Computed values

At the the study of a defect in HSE06 (with r2SCAN+rVV10's lattice and size correction) level, the hydrogen interstitial in tetragonal yttrium oxytelluride (I4/mmm) shows a donor ionisation energy E_C − E_D calculated with HSE06 of 1.16 eV, a defect acceptor charge transition level (CTL) relative to E_V from the HSE06 hybrid functional of 0.49 eV, a deepest defect energy level above the VBM or below the CBM, whichever is closer (DFT-HSE06) of 0.49 eV and a HSE06 formation energy of H_i⁺ at the VBM (H2 gas reference) of 1.30 eV.